Computed values

| Compound | Symmetry | Theory | Result |
|---|---|---|---|
| Ga$_{3}$Pt | No. 63 | r²SCAN | E$_{hull}$ 30 meV per atom; E$_{coh}$ 4.00 eV per atom; DOS at the Fermi level 0.24 per eV per atom; bare linear specific-heat coefficient γ$_{b}$ 2.28 mJ/(mol K²); mass density 10.07 g/cm3; DFT+SOC formation energy -0.435 eV per atom |
| BaYNiO4 | I4mm | r²SCAN+U | E$_{hull}$ 122 meV per atom; DOS at the Fermi level 0.15 per eV per atom; bare linear specific-heat coefficient γ$_{b}$ 2.45 mJ/(mol K²); mass density 6.28 g/cm3 |
| Fe$_{2}$ZrBC | No. 63 | r²SCAN | E$_{hull}$ 149 meV per atom; E$_{coh}$ 6.16 eV per atom; DOS at the Fermi level 0.36 per eV per atom; bare linear specific-heat coefficient γ$_{b}$ 4.20 mJ/(mol K²); mass density 6.84 g/cm3 |
| MnNiIr2 | I-4m2 | r²SCAN | E$_{hull}$ 59 meV per atom; E$_{coh}$ 5.72 eV per atom; DOS at the Fermi level 1.08 per eV per atom; bare linear specific-heat coefficient γ$_{b}$ 10.16 mJ/(mol K²); mass density 15.83 g/cm3; DFT+SOC formation energy -0.199 eV per atom |
| Zn$_{3}$IrZr$_{4}$ | No. 47 | r²SCAN | E$_{hull}$ 44 meV per atom; E$_{coh}$ 4.75 eV per atom; DOS at the Fermi level 0.54 per eV per atom; bare linear specific-heat coefficient γ$_{b}$ 10.24 mJ/(mol K²); mass density 8.59 g/cm3; DFT+SOC formation energy -0.464 eV per atom |
| Al$_{3}$RhZr$_{3}$Ge$_{2}$ | No. 189 | r²SCAN | E$_{hull}$ 82 meV per atom; E$_{coh}$ 5.36 eV per atom; DOS at the Fermi level 0.58 per eV per atom; bare linear specific-heat coefficient γ$_{b}$ 12.33 mJ/(mol K²); mass density 6.44 g/cm3 |
| ZnPt$_{2}$Mn | No. 123 | r²SCAN | E$_{hull}$ 23 meV per atom; E$_{coh}$ 4.69 eV per atom; DOS at the Fermi level 0.26 per eV per atom; bare linear specific-heat coefficient γ$_{b}$ 2.48 mJ/(mol K²); mass density 14.59 g/cm3; DFT+SOC formation energy -0.647 eV per atom |
| TiBaSe$_{3}$ | No. 12 | r²SCAN+rVV10 | E$_{hull}$ 1 meV per atom; E$_{coh}$ 4.82 eV per atom; DOS at the Fermi level 0.18 per eV per atom; bare linear specific-heat coefficient γ$_{b}$ 2.10 mJ/(mol K²); mass density 5.42 g/cm3 |
| Nb4Co2In5 | P2/m | r²SCAN | E$_{hull}$ 65 meV per atom; E$_{coh}$ 4.36 eV per atom; DOS at the Fermi level 0.35 per eV per atom; bare linear specific-heat coefficient γ$_{b}$ 9.0 mJ/(mol K²); mass density 8.61 g/cm3 |
| Cu$_{4}$SrSbP$_{2}$ | No. 123 | r²SCAN | E$_{hull}$ 33 meV per atom; E$_{coh}$ 3.72 eV per atom; DOS at the Fermi level 0.31 per eV per atom; bare linear specific-heat coefficient γ$_{b}$ 5.76 mJ/(mol K²); mass density 6.13 g/cm3; DFT+SOC formation energy -0.387 eV per atom |
| AuLaSi$_{2}$ | No. 63 | r²SCAN | E$_{hull}$ 45 meV per atom; E$_{coh}$ 4.87 eV per atom; DOS at the Fermi level 0.31 per eV per atom; bare linear specific-heat coefficient γ$_{b}$ 2.92 mJ/(mol K²); mass density 7.97 g/cm3; DFT+SOC formation energy -0.709 eV per atom |
| Ta5W5Mo2 | C2/m | r²SCAN | E$_{hull}$ 28 meV per atom; E$_{coh}$ 7.69 eV per atom; DOS at the Fermi level 0.51 per eV per atom; bare linear specific-heat coefficient γ$_{b}$ 14.3 mJ/(mol K²); mass density 16.8 g/cm3; DFT+SOC formation energy -0.118 eV per atom |